Simulation summary

Formula & Space group & Method & Theoretical E$_g$^dir [eV] \\
\hline
ScInSe$_3$ & P2/c & r2SCAN+rVV10 & 0.78 \\